Formula, Space group, System, experimental value, Theory, Harmonic heat capacity CV at 298 K (r2SCAN) [J/(mol K)]
ScV2Al4, I4/mmm, -, -, "r2SCAN, harmonic, at constant volume", 152.6
HfGeC6, P63mc, -, -, "r2SCAN, harmonic, at constant volume", 145.6
Mg2HgSe3, Cc, element: Hg, -, "r2SCAN+rVV10, harmonic, at constant volume", 139.8
ThNi2Ir3, P6/mmm, -, -, "r2SCAN, harmonic, at constant volume", 142.2
In2TeS4, I4/m, -, -, "r2SCAN, harmonic, at constant volume", 161.7
BeGaON, Pca21, -, -, "r2SCAN, harmonic, at constant volume", 62.8
Cs2Mo3Te4, Pm-3m, -, -, "r2SCAN, harmonic, at constant volume", 214.2
TiGeO4, Cmmm, -, -, "r2SCAN, harmonic, at constant volume", 106.2
Mg32Si15C, Im-3m, element: C, -, "r2SCAN, harmonic, at constant volume", 1070
lithium cyanamide (Li2CN2), I4/mmm, -, -, "r2SCAN+rVV10, harmonic, at constant volume", 79.5
Hg2In2S, R-3m, -, -, "r2SCAN, harmonic, at constant volume", 122.5
NbFeSn, F-43m, -, -, "r2SCAN, harmonic, at constant volume", 69.9
barium trisulfide (BaS3), P-421m, element: Ba, -, "r2SCAN, harmonic, at constant volume", 90.8
lithium oxide (Li2O), P-62m, -, Li2O (Fm-3m): heat capacity 54.1 J/(mol K) (298 K), "r2SCAN, harmonic, at constant volume", 53.7
AuSb, Fm-3m, -, -, "r2SCAN+rVV10, harmonic, at constant volume", 49.0
Os3P3Te2Se, P21/c, element: Te, -, "r2SCAN+rVV10, harmonic, at constant volume", 197.1
Pd8GeTe2, R3c, -, -, "r2SCAN, harmonic, at constant volume", 266
L12 TaRh3, Pm-3m, -, -, "r2SCAN, harmonic, at constant volume", 94.4
SnOF2, C2/c, element: Sn, -, "r2SCAN, harmonic, at constant volume", 80.4
rock-salt scandium monoselenide (ScSe), -, -, -, "r2SCAN, harmonic, at constant volume", 47.4
SnGe2Si, I-42d, -, -, "r2SCAN, harmonic, at constant volume", 90.4
Sr2MgBi2, Cmc21, -, -, "r2SCAN+rVV10, harmonic, at constant volume", 121.0
ScTe3, Cmcm, -, -, "r2SCAN+rVV10, harmonic, at constant volume", 97.2
CaHfSb2, R-3m, -, -, "r2SCAN, harmonic, at constant volume", 96.4